First-principles data

SrGeTeO6 in P-31c, trigonal; r2SCAN meta-GGA; calculated minimum direct band gap with spin-orbit coupling: 4.11 eV